Compound, Symmetry, Theory, Result
lanthanum titanium trioxide, "R3̄c, No. 167", r2SCAN+U, field gradient Vzz (La) 9.80 ×10²¹ V/m²; field gradient's asymmetry (La) 0.00; quadrupole coupling size (La) 48.8 MHz; highest NQR line (La) 10.5 MHz; field gradient Vzz (Ti) -6.02 ×10²¹ V/m²; field gradient's asymmetry (Ti) 0.00
MgAg₂In, "P6₃/mmc, No. 194", r2SCAN, field gradient Vzz (In) -8.10 ×10²¹ V/m²; field gradient's asymmetry (In) 0.00; quadrupole coupling size (In) 151 MHz; highest NQR line (In) 25.2 MHz
PdSe₂Br₆, "P1̄, No. 2", r2SCAN+rVV10, field gradient Vzz (Se) -57.2 ×10²¹ V/m²; field gradient's asymmetry (Se) 0.26
TaWMo, "P3m1, No. 156", r2SCAN, field gradient Vzz (Ta) 3.23 ×10²¹ V/m²; field gradient's asymmetry (Ta) 0.00; quadrupole coupling size (Ta) 247 MHz; highest NQR line (Ta) 53.0 MHz; field gradient Vzz (W) -2.64 ×10²¹ V/m²; field gradient's asymmetry (W) 0.00
AgNb2F11, Ibam, r2SCAN, field gradient Vzz (Ag) -2.26 ×10²¹ V/m²; field gradient's asymmetry (Ag) 0.45; field gradient Vzz (Nb) 17.3 ×10²¹ V/m²; field gradient's asymmetry (Nb) 0.73; quadrupole coupling size (Nb) 133 MHz; highest NQR line (Nb) 21.3 MHz
Ag₂Au₃Al₂, "C2/m, No. 12", r2SCAN, field gradient Vzz (Ag) -3.14 ×10²¹ V/m²; field gradient Vzz (Al) 2.62 ×10²¹ V/m²; field gradient's asymmetry (Al) 0.07; quadrupole coupling size (Al) 9.30 MHz; highest NQR line (Al) 2.79 MHz
La₄MgAg₅, "P4/mmm, No. 123", r2SCAN, field gradient Vzz (Mg) 0.12 ×10²¹ V/m²; field gradient's asymmetry (Mg) 0.00; quadrupole coupling size (Mg) 0.594 MHz; highest NQR line (Mg) 0.178 MHz
Y3Pd8Ag, R3m, r2SCAN, field gradient Vzz (Ag) -1.17 ×10²¹ V/m²; field gradient's asymmetry (Ag) 0.00
HfMn₈Al₃, "P3m1, No. 156", r2SCAN, field gradient Vzz (Hf) -11.2 ×10²¹ V/m²; field gradient's asymmetry (Hf) 0.26; quadrupole coupling size (Hf) 917 MHz; highest NQR line (Hf) 195 MHz
Yb2AlGe3, Pnma, r2SCAN, field gradient Vzz (Al) 1.09 ×10²¹ V/m²; field gradient's asymmetry (Al) 0.00; quadrupole coupling size (Al) 3.85 MHz; highest NQR line (Al) 1.15 MHz
Y₂Ru₂Si₂C, "C2/m, No. 12", r2SCAN, field gradient Vzz (Y) -1.81 ×10²¹ V/m²; field gradient's asymmetry (Y) 0.94; field gradient Vzz (Ru) -2.90 ×10²¹ V/m²; field gradient's asymmetry (Ru) 0.78; quadrupole coupling size (Ru) 32.3 MHz; highest NQR line (Ru) 8.84 MHz
KPb₂IO₆, "P2₁/c, No. 14", r2SCAN, field gradient Vzz (K) -2.74 ×10²¹ V/m²; field gradient's asymmetry (K) 0.57; quadrupole coupling size (K) 4.00 MHz; highest NQR line (K) 2.11 MHz; field gradient Vzz (Pb) -16.4 ×10²¹ V/m²; field gradient's asymmetry (Pb) 0.55
Ag₂SbTeSe₄, "C2/c, No. 15", r2SCAN, field gradient Vzz (Sb) -2.23 ×10²¹ V/m²; field gradient's asymmetry (Sb) 0.56; quadrupole coupling size (Sb) 29.2 MHz; highest NQR line (Sb) 8.32 MHz; field gradient Vzz (Te) -74.5 ×10²¹ V/m²; field gradient's asymmetry (Te) 0.02
InRhSbO6, P-31c, r2SCAN, field gradient Vzz (Sb) 5.80 ×10²¹ V/m²; field gradient's asymmetry (Sb) 0.00; quadrupole coupling size (Sb) 76.2 MHz; highest NQR line (Sb) 22.9 MHz; field gradient Vzz (O) -10.6 ×10²¹ V/m²; field gradient's asymmetry (O) 0.07
Sc₃Mg₃In₂, "Pmmm, No. 47", r2SCAN, field gradient Vzz (In) 5.60 ×10²¹ V/m²; field gradient's asymmetry (In) 0.17; quadrupole coupling size (In) 104 MHz; highest NQR line (In) 17.4 MHz
LaCo₅P₂, "Immm, No. 71", r2SCAN, field gradient Vzz (La) 5.39 ×10²¹ V/m²; field gradient's asymmetry (La) 0.73; quadrupole coupling size (La) 26.8 MHz; highest NQR line (La) 5.43 MHz; field gradient Vzz (P) 3.22 ×10²¹ V/m²; field gradient's asymmetry (P) 0.88
Cs3NpSn2Te6, C2/m, r2SCAN+rVV10, field gradient Vzz (Sn) -1.02 ×10²¹ V/m²; field gradient's asymmetry (Sn) 0.19
gallium borate, "Pnma, No. 62", r2SCAN, field gradient Vzz (Ga) 3.76 ×10²¹ V/m²; field gradient's asymmetry (Ga) 0.85; quadrupole coupling size (Ga) 15.5 MHz; highest NQR line (Ga) 8.65 MHz; field gradient Vzz (B) 3.02 ×10²¹ V/m²; field gradient's asymmetry (B) 0.11
Na2ZnV2O7, P-421m, r2SCAN, field gradient Vzz (Na) -0.82 ×10²¹ V/m²; field gradient's asymmetry (Na) 0.67; quadrupole coupling size (Na) 2.06 MHz; highest NQR line (Na) 1.11 MHz; field gradient Vzz (Zn) 2.20 ×10²¹ V/m²; field gradient's asymmetry (Zn) 0.00
ScMg5Pd6, P2/m, r2SCAN, field gradient Vzz (Sc) 0.47 ×10²¹ V/m²; field gradient's asymmetry (Sc) 0.79; quadrupole coupling size (Sc) 2.49 MHz; highest NQR line (Sc) 0.497 MHz
Sr5Mg4In, P4/mmm, r2SCAN, field gradient Vzz (In) -4.73 ×10²¹ V/m²; field gradient's asymmetry (In) 0.00; quadrupole coupling size (In) 88.2 MHz; highest NQR line (In) 14.7 MHz
Y₃V₂N₆, "I4/mmm, No. 139", r2SCAN, field gradient Vzz (V) 6.50 ×10²¹ V/m²; field gradient's asymmetry (V) 0.00; quadrupole coupling size (V) 8.17 MHz; highest NQR line (V) 1.75 MHz
iridium trifluoride, "R3̄c, No. 167", r2SCAN, field gradient Vzz (F) 18.9 ×10²¹ V/m²; field gradient's asymmetry (F) 0.65
Tl₂AgICl₆, "C2/m, No. 12", r2SCAN+rVV10, field gradient Vzz (Tl) 14.3 ×10²¹ V/m²; field gradient's asymmetry (Tl) 0.70; field gradient Vzz (Ag) -12.4 ×10²¹ V/m²; field gradient's asymmetry (Ag) 0.16; field gradient Vzz (I) -168 ×10²¹ V/m²; field gradient's asymmetry (I) 0.07